First-principles data

r2SCAN run on BaMg2Au [Cmcm], (001)-oriented surface, film 8.4 angstroms in thickness finished: workfunction = 3.2 eV
PBEsol run on MgTi2Nb [P4/mmm], (110)-oriented surface, film 7.0 angstroms in thickness finished: workfunction = 4.3 eV
r2SCAN run on Au3Cu2Ge [P4/mmm], (110)-oriented surface, film 8.8 angstroms in thickness finished: workfunction = 4.9 eV
r2SCAN run on Ir3Sn7 [Im-3m], (100)-oriented surface, IrSn4-terminated, with Ir4Sn4 beneath finished: workfunction = 4.4 eV